α-Np by BEEF-vdW => computed Eg 0.00 eV [experiment: band gap = 0 eV (a metal, no gap)]
Sr2Ni3IrGe4 [P-4m2] by DFT-r2SCAN => C11 158 GPa, C13 80.7 GPa, C33 139 GPa, C44 70.9 GPa
C40 VSi₂ by RPBE => formation energy -0.45 eV per atom [experiment: formation enthalpy = -30 kcal/mol (298 K)]
Cs1 I6 Mg1 Sc1 [P312] by r²SCAN+rVV10 => V/N 45.8 Å³/atom
Mn1 Se2 Tl1 [R-3m] by DFT-r2SCAN => formation energy -0.67 eV per atom
C10H14F6N2O4V2 [P-1] by r²SCAN+rVV10 => m*h (2° off [1−10]) 35 m₀
Co1 O4 Sc2 [Fd-3m] by r²SCAN+U => spacing between the uppermost valence band and the next one of like spin 0.00 eV
Sc4ZrN5 [Immm], (010) surface, ending in Sc4ZrN5 over Sc4ZrN5 by DFT-r2SCAN => tensile surface stress τ averaged over in-plane directions 3.1 N/m